- Co21Sn2B6 in Fm-3m: DFT-r2SCAN (remark: the magnetic order is undecided) total magnetic moment 26.80 μB per formula unit
- HfZr3Co4Pt4In4 in P-43m: DFT-r2SCAN (remark: another spin order may be lower) total magnetic moment 7.77 μB per formula unit
- Ca2Co5C4 in Fmmm: DFT-r2SCAN total magnetic moment 0.74 μB per formula unit
- BiMgI2 in R-3m: rev-vdW-DF2 total magnetic moment 0.00 μB per formula unit